First-principles data

HfCo3B (space group Pm-3m, cubic)
functional: r²SCAN
largest atomic moment: 0.70 μB
magnetisation: 0.00 T
size of the spin polarisation at Fermi level: 0.0 %
lead of parallel spins over the best other order: -59 meV per magnetic atom

MnFe2O4 (space group Cm, monoclinic)
functional: r2SCAN+U
largest atomic moment: 3.98 μB
magnetisation: 0.15 T
lead of parallel spins over the best other order: -118 meV per magnetic atom
measured: MnFe2O4 (spinel, Fd-3m): ordered moment = 4.6 μB (powder, for Mn, 4.2 K, mean over tetrahedral A site, about 81% Mn, rest Fe, neutron diffraction), saturation magnetisation = 0.52 T

Th3PaO8 (space group Cmmm)
functional: r²SCAN
largest atomic moment: 0.73 μB
magnetisation: 0.00 T
lead of parallel spins over the best other order: -17 meV per magnetic atom

Mn2FeO6 (space group P3, trigonal)
functional: r2SCAN+U
largest atomic moment: 3.97 μB
magnetisation: 0.00 T
lead of parallel spins over the best other order: -36 meV per magnetic atom